Calculations on Sc2HfRh3 intermetallic (space group No. 123) with r2SCAN yield an energy above hull of 11 meV/atom, a cohesive energy of 6.14 eV/atom, a states at Fermi level of 0.66 per eV per atom, an unenhanced Sommerfeld coefficient of 9.36 mJ/(mol K²), a density of 9.46 g/cm³ and a formation energy with spin-orbit coupling of -1.022 eV/atom.
With PBEsol+DMFT, we obtain for VMo3S2Se6 (space group No. 156) an electronic heat capacity coefficient γ of 17.75 mJ/(mol K²).
With r2SCAN, we obtain for ZrTi4 (space group I4/m) an energy above hull of 100 meV/atom, a cohesive energy of 4.79 eV/atom, a states at Fermi level of 1.18 per eV per atom, an unenhanced Sommerfeld coefficient of 13.95 mJ/(mol K²) and a density of 5.08 g/cm³.
Calculations on ZrNi2Al5 intermetallic (space group No. 139) with PBEsol+DMFT yield an electronic heat capacity coefficient γ of 5.992 mJ/(mol K²).
Calculations on Sc5CoGa4 intermetallic (space group No. 123) with PBEsol+DMFT yield an electronic heat capacity coefficient γ of 17.60 mJ/(mol K²).
Calculations on melt-quenched amorphous Ge44S56 with r²SCAN+rVV10 (remark: a learned potential made the glass) yield a vibrational entropy at 300 K of 3.88 k_B per atom and a zero-point energy of 38.3 meV/atom.
With r²SCAN+rVV10, we obtain for monoclinic K2TeCl6 an isochoric heat capacity (50 K) of 99.0 J/(mol K), an isochoric heat capacity (100 K) of 164.7 J/(mol K), an isochoric heat capacity (200 K) of 205.2 J/(mol K), an isochoric heat capacity (298 K) of 215.1 J/(mol K), an isochoric heat capacity (600 K) of 222.3 J/(mol K) and an isochoric heat capacity (1000 K) of 223.2 J/(mol K).
Calculations on ZrPdAu intermetallic (space group No. 107) with r2SCAN yield an energy above hull of 0.0 meV/atom, a cohesive energy of 5.20 eV/atom, a states at Fermi level of 0.38 per eV per atom, an unenhanced Sommerfeld coefficient of 2.70 mJ/(mol K²), a density of 12.19 g/cm³ and a formation energy with spin-orbit coupling of -0.813 eV/atom.
Calculations on tetragonal GeP (space group No. 107) with r2SCAN yield an energy above hull of 102 meV/atom, a cohesive energy of 3.55 eV/atom, a states at Fermi level of 0.20 per eV per atom, an unenhanced Sommerfeld coefficient of 0.94 mJ/(mol K²) and a density of 4.81 g/cm³. In experiments on it, the density is 4.9 g/cm³ (tetragonal high-pressure phase (distorted NaCl), quenched, X-ray density).
Calculations on Bi2YSbO8 (space group No. 65) with r2SCAN yield an energy above hull of 103 meV/atom, a cohesive energy of 4.59 eV/atom, a states at Fermi level of 0.16 per eV per atom, an unenhanced Sommerfeld coefficient of 4.4 mJ/(mol K²), a density of 7.34 g/cm³ and a formation energy with spin-orbit coupling of -1.674 eV/atom.
Calculations on schiavinatoite (NbBO4) with PBEsol, quasi-harmonic to first order, at constant pressure, with the electrons' part, if any yield a heat capacity at constant pressure at 300 K by PBEsol of 91.2 J/(mol K).
With r2SCAN, we obtain for Sr2RuNbO6 (strontium ruthenium niobium oxide) (space group No. 123) an energy above hull of 44 meV/atom, a cohesive energy of 5.99 eV/atom, a states at Fermi level of 0.17 per eV per atom, an unenhanced Sommerfeld coefficient of 4.0 mJ/(mol K²) and a density of 6.08 g/cm³.